Calculated properties

When Ag$_4$PtY$_5$ (P4/mmm, tetragonal) is calculated with DFT-r2SCAN, the volume is 23.3 Å³ per atom.